PdCuZn6 [C2/m] by r²SCAN -> distance to the convex hull 72 meV/atom, cohesive energy of the solid 2.27 eV per atom, DOS at the Fermi level 0.23 per eV per atom, bare Sommerfeld coefficient 4.32 mJ/(mol K²), volumetric mass density 8.43 g/cm3
O22P6V5 [P21/c, monoclinic] by r2SCAN+U -> distance to the convex hull 31 meV/atom, DOS at the Fermi level 0.26 per eV per atom, bare Sommerfeld coefficient 19.8 mJ/(mol K²), volumetric mass density 3.13 g/cm3
CoFe2Mn2 [R-3m, rhombohedral] by PBEsol+DMFT -> γ 30.100 mJ/(mol K²)
Ga2MgN4Si [I-42m, tetragonal] by PET-OMAD-S (machine-learned potential) -> lowest zone-centre optic mode frequency (negative when imaginary) 195.6 cm^-1, orientation-averaged linear thermal expansion coefficient α_L(300 K) 4.169 ppm/K, Gruneisen gamma at 300 K 0.880, heat capacity at constant pressure (300 K) 134.56 J/(mol K), absolute entropy at 298.15 K 114.72 J/(mol K)